PBEsol gives tetragonal Y2AuO2 (space group #139) a unit-cell volume of 173.1 Å³ and a number of atoms in the cell of 10.
r²SCAN predicts that tetragonal Pd3Au4Bi (space group #139) has a unit cell volume of 283.5 Å³, a number of atoms in the cell of 16 and a volume per atom of 17.72 Å³.
MACE-MPA-0 (machine-learned potential) predicts that O3-type NaCrS2 (space group R-3m) has a cell volume V (hexagonal axes) of 218.9 Å³ and a number of formula units Z of 3.
r²SCAN gives monoclinic ZnBe2Te3 (space group #9) a cell volume (24 atoms) of 588.5 Å³.
r²SCAN predicts that cubic V4Co4SiGe3 (space group #215) has a volume of the unit cell of 161.6 Å³ and a number of atoms in the cell of 12.
PBE gives orthorhombic Y6Co2In (space group #71) a unit-cell volume of 916.2 Å³ and a number of atoms in the cell of 36.
HSE06 predicts that orthorhombic Mo2SnPb3 (space group #42) has a unit cell volume (24 atoms) of 523.3 Å³.
HSE06 predicts that orthorhombic NbAl2 (space group #65) has a unit-cell volume (Z = 4) of 192.4 Å³.
r2SCAN-L gives tetragonal LiSr2NTe (space group #123) a cell volume (Z = 1) of 118.2 Å³ and a volume per atom of 23.64 Å³.
PBEsol predicts that cubic Mg3CdTa4Cu16 (space group #215) has a cell volume (24 atoms) of 322.4 Å³.
MACE-MPA-0 (machine-learned potential) predicts that orthorhombic PbMgSn2Se4 (space group #65) has a volume of the unit cell of 426.0 Å³ and a number of formula units Z of 2.
r2SCAN+rVV10 gives tetragonal Rb7O2Cl3 (space group #139) a unit cell volume (24 atoms) of 773.3 Å³ and a volume per atom of 32.22 Å³.
r2SCAN+rVV10 gives monoclinic Cs3RbF (space group #14) a volume of the unit cell (20 atoms) of 1648 Å³.
r²SCAN gives orthorhombic La2Rh3Ir2B4 (space group #69) a cell volume V (44 atoms) of 632.7 Å³.
r2SCAN+rVV10 predicts that triclinic Ge4Se3S (space group #2) has a conventional cell volume (16 atoms) of 368.5 Å³.
PBEsol gives Zr3GeO8 (space group Amm2) a volume of the conventional unit cell (24 atoms) of 261.8 Å³.
PBEsol predicts that hexagonal ZrAgIn (space group #189) has a cell volume (9 atoms) of 178.5 Å³.
r²SCAN gives orthorhombic Pd6Au5Ge (space group #71) a unit cell volume of 385.0 Å³ and a number of atoms in the cell of 24.
PET-OMat-S (machine-learned potential) predicts that L11 NiCu (space group R-3m) has a unit cell volume (hexagonal axes) of 66.99 Å³, a number of formula units Z of 3 and a volume per atom of 11.17 Å³.
PBEsol predicts that AgInTe2O8 (space group C2/m) has a unit cell volume of 385.7 Å³, a number of formula units Z of 2 and a volume per atom of 16.07 Å³.
r²SCAN predicts that monoclinic La4B2N5 (space group #12) has a cell volume V of 329.3 Å³ and a number of atoms in the cell of 22.
PBE gives monoclinic LaY5O9 (space group #8) a volume of the unit cell of 433.1 Å³, a number of atoms in the cell of 30 and a volume per atom of 14.44 Å³.
PBE gives tetragonal LaNi8Zn3 (space group #141) a volume of the unit cell of 641.3 Å³, a number of atoms in the cell of 48 and a volume per atom of 13.36 Å³.
PBEsol gives rhombohedral MgLa2HfO6 (space group #148) a unit cell volume (hexagonal axes, 30 atoms) of 384.6 Å³.
r2SCAN+D3(BJ) gives monoclinic CCl3F3Si (space group #12) a unit-cell volume (32 atoms) of 662.7 Å³.
r²SCAN predicts that hexagonal SiP2O7 (space group #176) has a cell volume V of 231.3 Å³ and a number of atoms in the cell of 20.
HISS predicts that trigonal Ba3NbSn2O9 (space group #164) has a cell volume V of 214.6 Å³, a number of formula units Z of 1 and a volume per atom of 14.31 Å³.
HSE06 predicts that tetragonal Y2VAsO8 (space group #82) has a conventional cell volume (Z = 2) of 280.6 Å³.
revTPSS gives La4Sb2Te (space group I4/mmm) a cell volume V of 935.5 Å³, a number of formula units Z of 4 and a volume per atom of 33.41 Å³.
PBEsol predicts that orthorhombic InAl3Sb4 (space group #25) has a unit cell volume of 243.3 Å³ and a number of formula units Z of 1.
PBEsol predicts that tetragonal Mg4RhAg (space group #123) has a unit-cell volume (6 atoms) of 106.6 Å³.
r²SCAN gives rhombohedral ZrFe3 (space group #166) a unit cell volume (hexagonal axes, 36 atoms) of 513.7 Å³.